DFT results

dolomite-type SrSnB$_2$O$_6$ | DFT (r2SCAN) | thermal expansion coefficient along the a axis at room temperature: 3.3 ppm/K | thermal expansion coefficient along the b axis at room temperature: 3.3 ppm/K | lattice thermal expansion coefficient (1/c)(dc/dT) at room temperature: 6.8 ppm/K
IrRu$_3$O$_8$ in Immm | DFT (r2SCAN) | thermal expansion coefficient along the a axis at room temperature: 1.1 ppm/K | thermal expansion coefficient along the b axis at room temperature: 6.0 ppm/K | lattice thermal expansion coefficient (1/c)(dc/dT) at room temperature: 6.4 ppm/K